Simulation summary

| crystal | space group | system | theory | result | experimental value |
|---|---|---|---|---|---|
| ZnGaAlTe3Se | P1 | - | r²SCAN+rVV10 | EFG V_zz (Zn) 0.57 ×10²¹ V/m²; quadrupole asymmetry parameter for zinc 0.81; absolute value of eQV_zz/h at the zinc nucleus 1.68 MHz; highest NQR transition frequency for Zn 0.459 MHz; EFG V_zz (Ga) -0.55 ×10²¹ V/m²; quadrupole asymmetry parameter for gallium 0.72 | - |
| platinum monoboride (PtB) | P3̄m1, #164 | - | LDA | density of states N(E) averaged over approximately E_F ± 0.2 eV 0.088 states/eV per atom | - |
| MgOScZr₂ | P4/mmm, #123 | - | r²SCAN | imaginary part of the dielectric constant due to interband transitions at 0.5 eV 54; imaginary part of the dielectric constant due to interband transitions at 0.75 eV 31; imaginary part of the dielectric constant due to interband transitions at 1 eV 28; imaginary part of the dielectric constant due to interband transitions at 1.25 eV 25; imaginary part of the dielectric constant due to interband transitions at 1.5 eV 19; imaginary part of the dielectric constant due to interband transitions at 2 eV 17 | - |
| CsF₆RbTe | P3, #143 | - | HSE | softest optical mode frequency at q = 0 (negative if unstable) 31.91 cm^-1 | - |
| TiTaAlC | P-3m1 | - | r²SCAN | computed band gap 0.00 eV | - |
| Ti2I3Cl3 | Amm2 | - | r²SCAN+U+rVV10 | effective electron mass in the a direction 2.9 mₑ; electron mass parallel to the c-axis 10 mₑ; m_e* along b 21 mₑ | - |
| AtHRa | P4/nmm, #129 | - | r²SCAN shifted to the HSE06 gap + SOC | direct absorption onset at α = 1 μm⁻¹ 3.59 eV; computed onset energy in excess of the band gap E_g 0.46 eV; direct absorption onset at α = 10 μm⁻¹ 4.03 eV; optical absorption coefficient for vertical transitions at a wavelength of 589 nm 0.00 per μm; ideal PCE at 0.5 μm absorber thickness (direct transitions only) 0.9 % | - |
| Li₈Sn | I4/mmm, #139 | - | r²SCAN | V/N 19.6 Å3/atom | - |
| tetragonal bismuth oxychloride | - | - | vdW-DF2 | computed minimum direct band gap 2.76 eV | smallest direct gap 3.5 eV (298 K, optical absorption) |
| SiF4 | C2/c | - | HSE06+BSE | binding energy of the first direct exciton 3.367 eV; energy of the lowest optically active exciton 7.982 eV; refractive index at 589 nm including excitonic effects 1.343 | - |
| NbTe2Br2 | P-1 | on the lattice of NbSe2Br2 | DD-PBE0 | computed direct gap E_g,dir 0.832 eV | - |
| CuSi₃Y₃ | C2/m, #12 | - | r²SCAN | N(E_F) 0.30 per eV per atom | - |
| GaS₆Y₃ | Cmc2₁, #36 | - | r²SCAN | root-mean-square displacement of Y along one axis at 0 K 0.040 Å; root-mean-square displacement of Ga along one axis at 0 K 0.043 Å; root-mean-square displacement of S along one axis at 0 K 0.051 Å | - |
| Mg₂Te₃Zn | Cc, #9 | - | r²SCAN | modulus of rigidity 16 GPa; elastic modulus (E) 43 GPa | - |
| dinickel boride (Ni₂B) | I4/mcm, #140 | - | HSE | softest optical mode frequency at q = 0 (negative if unstable) 136.6 cm^-1 | - |
| AlCa₄Sn₃ | I4/mcm, #140 | - | r²SCAN | ε′(633 nm) 10; Im(ε) at 633 nm 18 | - |